r²SCAN run on Zr3Pt3As4 (I-43d) finished: compression modulus = 153 GPa
r²SCAN run on spinel CdRh2O4 finished: compression modulus = 189 GPa
PET-OMat-S (machine-learned potential) run on V2CrCo (P4/mmm, no. 123) finished: compression modulus = 202 GPa
PET-OMAD-S (machine-learned potential) run on ScTiCu4ZnAl (P4/mmm) finished: compression modulus = 118 GPa
PBEsol run on HfRh2Cu (P4/mmm, no. 123) finished: compression modulus = 215 GPa
r²SCAN run on NaCaAuHgAs2 (P2_1/m, no. 11) finished: compression modulus = 39 GPa
r²SCAN run on Sr2PtAs2 (Cmc2_1, no. 36) finished: compression modulus = 61 GPa
LDA run on SnTeS (P4_2mc, no. 105) finished: compression modulus = 33 GPa
r2SCAN+U run on NiZrTeO6 (P-31c, no. 163) finished: compression modulus = 139 GPa
r2SCAN+rVV10 run on Ba2YSb2 (Ibam, no. 72) finished: compression modulus = 33 GPa
r²SCAN run on Ti3Ni12Ga (P-6m2, no. 187) finished: compression modulus = 212 GPa
r²SCAN run on Be3Sc2Th3O12 (Ia-3d, no. 230) finished: compression modulus = 183 GPa